First-principles data

## hexagonal BaHOBr (P6_3mc)
PBEsol results
volume of the unit cell (Z = 2): 182.8 Å³

## trigonal MoFeGaC (P-3m1)
PET-OMat-S (machine-learned potential) results
unit-cell volume (8 atoms): 96.94 Å³